Simulation summary

| formula | space group | theory | result |
|---|---|---|---|
| La₂MgPdO₆ | P2₁/c | r²SCAN | average on-site IFC (La) 176 N/m; average on-site IFC (Mg) 180 N/m; average on-site IFC (Pd) 616 N/m; average on-site IFC (O) 177 N/m |
| NbMnP | Pnma | r²SCAN | average on-site IFC (Nb) 187 N/m; average on-site IFC (Mn) 191 N/m; average on-site IFC (P) 222 N/m |
| manganese perrhenate | C2/m | r²SCAN+U+rVV10 | average on-site IFC (Mn) 133 N/m; average on-site IFC (Re) 1250 N/m; average on-site IFC (O) 311 N/m |
| Hf3GaC | Cmcm | r²SCAN | average on-site IFC (Hf) 201 N/m; average on-site IFC (Ga) 121 N/m; average on-site IFC (C) 219 N/m |